DFT results

Within GFN1-xTB (tight binding), In₅P₄As (Imm2, No. 44) is found to have a unit cell volume (20 atoms) of 537.3 Å³ and a volume per atom of 26.87 Å³. Within DFT (PBEsol), SnGe3O8 (P2) is found to have a unit cell volume of 118.8 Å³ and a number of formula units Z of 1. Within r2SCAN+rVV10, C12H10F3N3O (P-1) is found to have a unit cell volume (Z = 2) of 567.2 Å³ and a volume per atom of 9.780 Å³. Within rSCAN, Ge7Si (P-43m) is found to have a unit cell volume (8 atoms) of 179.8 Å³. ScTi₂N (Cmmm, No. 65) was studied in HSE06 hybrid DFT, where its unit cell volume equals 120.3 Å³, its number of atoms in the cell equals 8 and its volume per atom equals 15.04 Å³. SrHfO₃ (strontium hafnate) (R3̄, No. 148) was studied in DFT-LDA, where its unit cell volume (hexagonal axes) equals 424.5 Å³ and its number of formula units Z equals 6. Within r2SCAN-L, BaWO₃ (Pm3̄m, No. 221) is found to have a unit cell volume (5 atoms) of 66.84 Å³ and a volume per atom of 13.37 Å³. Within r2SCAN meta-GGA, InAl₂ (R3̄m, No. 166) is found to have a unit cell volume (hexagonal axes) of 208.1 Å³ and a number of atoms in the cell of 9.